Computed values

We ran r2SCAN on TiNiPdIn (F-43m) and found that its shear modulus is 35.3 GPa, its tensile modulus is 98.5 GPa, its Poisson's ratio (μ) is 0.40, its mass per unit volume is 8.91 g cm⁻³, its modulus of hydrostatic compression is 159 GPa and its Ranganathan–Ostoja-Starzewski anisotropy index is 2.8.